DFT results

At the r2SCAN + spin-orbit coupling level, BaFe₂Ga₉ (P6/mmm) shows a μ_orb of Fe (spins ∥ c) of 0.038 Bohr magnetons and an iron orbital moment m_orb for S ∥ a of 0.039 Bohr magnetons.
At the r2SCAN + spin-orbit coupling level, V₂MnAl (Immm) shows a V orbital magnetic moment (spin quantization axis along b) of -0.025 Bohr magnetons and a vanadium orbital moment m_orb for S ∥ a of -0.019 Bohr magnetons.
At the r2SCAN + spin-orbit coupling level, L12 Fe₃Al shows an iron orbital moment m_orb for S ∥ a of 0.046 Bohr magnetons and an aluminum orbital moment m_orb for S ∥ a of 0.004 Bohr magnetons.
At the r2SCAN + spin-orbit coupling level, Ti₂TaCo₃ (P4/mmm) shows a μ_orb of Ti (spins ∥ c) of -0.006 Bohr magnetons.